At the r2SCAN+rVV10 level, Hf(10-10) on an InBi(001) substrate shows a work of separation of 2.00 J/m2, a minimum atom–atom distance between film and substrate of 2.89 Å and a Φ(film) − Φ(substrate) of -0.50 eV.
At the r2SCAN+rVV10 level, Mo₂N(001) on a TiN(100) substrate shows a work of separation of 3.84 J/m2, a minimum atom–atom distance between film and substrate of 2.09 Å and a Φ(film) − Φ(substrate) of 0.950 eV.
At the r2SCAN+rVV10 level, NbSe₂(0001) on a Mg₃P₂(110) substrate (remark: this method failed a lab check: work of separation) shows a work of separation of 0.710 J/m2.